Simulation summary

- Hf3V (Fm-3m): r2SCAN (remark: doubtful: the run may have ended in a false, metastable or unconverged electronic or spin state) unit cell volume (16 atoms) 315.2 Å³
- δ-zirconium dihydride: PBE unit cell volume (Z = 4) 111.1 Å³
- PbMg2O4 (Pnma): r2SCAN unit cell volume (Z = 4) 332.4 Å³
- Mn15V2O20 (P-4): r2SCAN+U unit cell volume 517.3 Å³, number of atoms in the cell 37
- Si5C3 (P-43m): PET-MAD-S 1.6 (machine-learned potential) unit cell volume (8 atoms) 99.67 Å³, volume per atom 12.46 Å³
- VZr7N8 (P-3m1): PBEsol unit cell volume (16 atoms) 190.3 Å³, volume per atom 11.89 Å³
- Nb3Sb2Te5 (I-43m): r2SCANh unit cell volume 957.2 Å³, number of formula units Z 4
- C7H14NNaO9P2 (P-1): r2SCAN+rVV10 unit cell volume 617.4 Å³, number of atoms in the cell 68
- Cs2KGaF6 (Fm-3m): PBEsol unit cell volume 716.4 Å³, number of formula units Z 4
- In4BAs2PSb2 (Cm): r2SCAN unit cell volume 536.2 Å³, number of formula units Z 2
- Zr2Mg3Ge (Pmm2): HSE12s unit cell volume (Z = 1) 122.4 Å³, volume per atom 20.39 Å³
- HoMgO3 (Pnma): r2SCAN unit cell volume (20 atoms) 229.0 Å³
- HgIn4Sb4Se (Cm): PBEsol unit cell volume (Z = 2) 673.2 Å³, volume per atom 33.66 Å³
- Ta7W (Cmmm): EAM (force field) unit cell volume 282.9 Å³, number of formula units Z 2
- SrSnO3 (Imma): PBE unit cell volume 282.3 Å³, number of atoms in the cell 20, volume per atom 14.12 Å³
- In2Ge2O7 (Fd-3m): PBE unit cell volume 963.9 Å³, number of formula units Z 8
- TiMo4S8Se2 (Cm): rVV10 unit cell volume (30 atoms) 574.3 Å³, volume per atom 19.14 Å³
- Bi2Sb2Se3Te3 (Pm): PBE+D3(BJ) unit cell volume 298.4 Å³, number of formula units Z 1
- La2Pd3Ge2 (C2/m): r2SCAN unit cell volume (14 atoms) 289.7 Å³
- NaZrAsCl (P4/mmm): r2SCAN+rVV10 unit cell volume (4 atoms) 82.40 Å³
- Cr2Fe2Zr2Si5 (Ibam): PBE unit cell volume (Z = 4) 598.0 Å³
- LuMn26Co27 (R3m): r2SCAN unit cell volume (hexagonal axes, 162 atoms) 1912 Å³
- NaPt2O4 (P-1): r2SCAN+rVV10 unit cell volume 185.2 Å³, number of formula units Z 2, volume per atom 13.23 Å³
- HgSb2S (R3m): rev-vdW-DF2 unit cell volume (hexagonal axes, 12 atoms) 361.3 Å³